compound & symmetry & theory & result \\
\hline
Mg2IrGa3 & P63/mmc & DFT-r2SCAN & shear modulus of elasticity 49.7 GPa; E-modulus 130 GPa; ν 0.30; mass per unit volume 7.62 g/cm3; bulk modulus under hydrostatic loading 108 GPa; universal anisotropy index A^U 0.26 \\
orthorhombic Sr$_6$Ag$_2$Al & Fmmm, no. 69 & DFT-r2SCAN & shear modulus of elasticity 13.3 GPa; E-modulus 32.7 GPa; ν 0.23; mass per unit volume 3.70 g/cm3; bulk modulus under hydrostatic loading 20.3 GPa; universal anisotropy index A^U 0.20 \\
Ruddlesden-Popper Sr$_2$TiO$_4$ & - & r²SCAN+U & shear modulus of elasticity 82 GPa; E-modulus 207 GPa \\
rhombohedral YMg$_9$ & R$\bar{3}$m, no. 166 & DFT-r2SCAN & shear modulus of elasticity 17 GPa; E-modulus 45 GPa \\
YIn7 & Fm-3m & DFT-r2SCAN & shear modulus of elasticity 13.8 GPa; E-modulus 37.8 GPa; ν 0.37; mass per unit volume 7.21 g/cm3; bulk modulus under hydrostatic loading 49.9 GPa; universal anisotropy index A^U 0.00 \\
cubic Rb$_6$MgBr$_8$ & Fm$\bar{3}$m, no. 225 & DFT-r2SCAN & shear modulus of elasticity 7 GPa; E-modulus 19 GPa \\
monoclinic CaLaCrTiO$_6$ & Pc, no. 7 & r²SCAN+U & shear modulus of elasticity 103 GPa; E-modulus 262 GPa \\
tetragonal SrPdAl$_5$ & P4/mmm, no. 123 & DFT-r2SCAN & shear modulus of elasticity 56.6 GPa; E-modulus 135 GPa; ν 0.19; mass per unit volume 4.00 g/cm3; bulk modulus under hydrostatic loading 73.8 GPa; universal anisotropy index A^U 0.12 \\